First-principles data

tetragonal BaBi2Sb (space group P4/mmm, tetragonal) was studied in optB86b-vdW, where its unit cell volume (Z = 1) equals 129.3 Å³ and its volume per atom equals 32.32 Å³.

orthorhombic La2GaSi2 (space group Immm, orthorhombic) was studied in r2SCAN, where its unit cell volume (Z = 2) equals 237.4 Å³.

rhombohedral elemental silver (space group R-3m, rhombohedral) was studied in EAM (force field), where its unit cell volume (hexagonal axes, 9 atoms) equals 153.9 Å³ and its volume per atom equals 17.10 Å³.

Within PET-OMat-S (machine-learned potential), tetragonal Cd3Ag2Cu7 (space group P-4m2, tetragonal) is found to have a unit cell volume (12 atoms) of 180.8 Å³.

monoclinic rubidium superoxide (space group C2/c, monoclinic) was studied in PET-OMAD-S (machine-learned potential), where its unit cell volume (12 atoms) equals 223.1 Å³ and its volume per atom equals 18.59 Å³.

rhombohedral AgAs3 (space group R-3m, rhombohedral) was studied in r2SCAN+D3(BJ)-ATM, where its unit cell volume (hexagonal axes) equals 232.1 Å³ and its number of atoms in the cell equals 12.

rhombohedral SnGeS2 (space group R-3m, rhombohedral) was studied in PBEsol, where its unit cell volume (hexagonal axes) equals 255.4 Å³ and its number of formula units Z equals 3.

cubic MgZrIrAl (space group F-43m, cubic) was studied in HSE06, where its unit cell volume equals 262.6 Å³, its number of formula units Z equals 4 and its volume per atom equals 16.41 Å³.

trigonal RuCoPbO6 (space group P312, trigonal) was studied in r2SCAN, where its unit cell volume equals 107.9 Å³ and its number of formula units Z equals 1.

rhombohedral LaInSe2 (space group R3m, rhombohedral) was studied in rVV10, where its unit cell volume (hexagonal axes, 12 atoms) equals 391.9 Å³.

Within PBEsol, tetragonal ZrNi2In5 (space group I4/mmm, tetragonal) is found to have a unit cell volume (Z = 2) of 292.9 Å³.

monoclinic Ba2HfNbTe6 (space group P2_1/m, monoclinic) was studied in r2SCAN, where its unit cell volume (Z = 2) equals 667.2 Å³.

stannite-type Cu2MnGeSe4 was studied in r2SCAN, where its unit cell volume equals 357.0 Å³, its number of atoms in the cell equals 16 and its volume per atom equals 22.31 Å³.

orthorhombic InGaPSb (space group Pmm2, orthorhombic) was studied in N12, where its unit cell volume (8 atoms) equals 212.8 Å³.

Within r2SCAN, orthorhombic CdBeO2 (space group Pbca, orthorhombic) is found to have a unit cell volume (64 atoms) of 646.4 Å³.

trigonal K2RhO2F (space group P-3m1, trigonal) was studied in PBEsol, where its unit cell volume (6 atoms) equals 82.14 Å³.

Within optB88-vdW, cubic InAl3As4 (space group P-43m, cubic) is found to have a unit cell volume of 200.9 Å³, a number of atoms in the cell of 8 and a volume per atom of 25.12 Å³.

L12 PtCu3 was studied in LDA, where its unit cell volume equals 47.67 Å³ and its number of atoms in the cell equals 4.

Within r2SCAN-L, hexagonal Pd3Ga (space group P6_3/mmc, hexagonal) is found to have a unit cell volume of 119.8 Å³, a number of atoms in the cell of 8 and a volume per atom of 14.98 Å³.

Within PBEsol, Sr2Pb2ZrSnTi2O12 (space group I4mm) is found to have a unit cell volume of 519.8 Å³ and a number of atoms in the cell of 40.

α-Ti (space group P63/mmc) was studied in rev-vdW-DF2, where its unit cell volume (2 atoms) equals 34.08 Å³.

Within SCAN+rVV10, tetragonal FeAuNi (space group I4mm, tetragonal) is found to have a unit cell volume of 78.30 Å³ and a number of formula units Z of 2.

cubic Ni3CuC (space group Pm-3m, cubic) was studied in r2SCAN, where its unit cell volume equals 51.10 Å³ and its number of atoms in the cell equals 5.

monoclinic titania (space group C2/m, monoclinic) was studied in r2SCAN, where its unit cell volume (60 atoms) equals 775.8 Å³ and its volume per atom equals 12.93 Å³.

Within TPSS, Ba2OsAlSe6 (space group Fm-3m) is found to have a unit cell volume (Z = 4) of 1013 Å³.

Within MACE-MPA-0 (machine-learned potential), tetragonal MnFe2PtNi2 (space group P4mm, tetragonal) is found to have a unit cell volume of 76.34 Å³ and a number of atoms in the cell of 6.

Nb2MoRu (space group P4/mmm) was studied in vdW-DF-cx, where its unit cell volume (4 atoms) equals 63.96 Å³.

monoclinic TaNb2Se6H3 (space group Cm, monoclinic) was studied in r2SCAN+D3(BJ)+SOC, where its unit cell volume equals 403.2 Å³, its number of atoms in the cell equals 24 and its volume per atom equals 16.80 Å³.

Within r2SCAN, cubic perovskite strontium stannate is found to have a unit cell volume (5 atoms) of 66.90 Å³.

rhombohedral calcium bismuthide (space group R-3, rhombohedral) was studied in PBEsol, where its unit cell volume (hexagonal axes) equals 1502 Å³ and its number of atoms in the cell equals 45.

hexagonal Rb2CdHfTe4 (space group P-6m2, hexagonal) was studied in PET-OMat-S (machine-learned potential), where its unit cell volume (8 atoms) equals 341.6 Å³.

rhombohedral Mg4ZnSe2Te3 (space group R3m, rhombohedral) was studied in PET-OMat-S (machine-learned potential), where its unit cell volume (hexagonal axes) equals 919.1 Å³ and its number of formula units Z equals 3.